Calculations on Ba4RhAu intermetallic (space group P21/c) with r2SCAN yield an energy above hull of 0.0 meV/atom, a cohesive energy of 3.25 eV/atom, a states at Fermi level of 0.39 per eV per atom, an unenhanced Sommerfeld coefficient of 5.58 mJ/(mol K²), a density of 5.25 g/cm³ and a formation energy with spin-orbit coupling of -0.410 eV/atom. Calculations on MgSrCu2 intermetallic (space group P63/mmc) with PET-OMAD-S (machine-learned potential) yield a lowest optical phonon at the zone centre (negative if imaginary) of 46.11 cm⁻¹, a mean linear thermal expansion coefficient at 300 K of 21.23 10⁻⁶/K, a mean Grüneisen parameter at 300 K of 1.292, a heat capacity at constant pressure at 300 K of 97.68 J/(mol K) and an entropy at 298.15 K of 160.64 J/(mol K). With PBEsol, we obtain for TiOsIrIn intermetallic (space group F-43m) a lowest optical phonon at the zone centre (negative if imaginary) of 163.7 cm⁻¹, a mean linear thermal expansion coefficient at 300 K of 7.120 10⁻⁶/K, a mean Grüneisen parameter at 300 K of 2.027, a heat capacity at constant pressure at 300 K of 95.48 J/(mol K) and an entropy at 298.15 K of 132.12 J/(mol K). Calculations on Cs2KCdF6 (cesium potassium cadmium fluoride) (space group Fm-3m) with r2SCAN yield an energy above hull of 0.0 meV/atom, a cohesive energy of 3.42 eV/atom, a states at Fermi level of 0.73 per eV per atom, an unenhanced Sommerfeld coefficient of 17.3 mJ/(mol K²) and a density of 4.40 g/cm³.